- RbZnGaBr6 (P312, No. 149), constrained to the RbZnInBr6 lattice: DFT (PBEsol) total (electronic + ionic) dielectric constant 9.5
- Zr3NiAu2Zn3 (P-62m, No. 189): r2SCAN meta-GGA bare conduction-electron plasma energy Ep 3.16 eV, lowest unscreened intraband plasma energy over electric-field directions 1.84 eV, lowest plasmon energy ħω_pl 14.29 eV, plasmonic quality factor −ε1/ε2 at 633 nm 0.08, solar absorptance αs (opaque) 42 %, visible light transmittance of a 10 nm film 21 %
- MgPdAu2 (P4/mmm, No. 123): PBEsol + SOC a-axis plasma energy 5.1 eV, c-axis plasma frequency 3.8 eV
- La2NpO6 (C2/m, No. 12): r2SCAN+U magnetic moment 0.11 μB per atom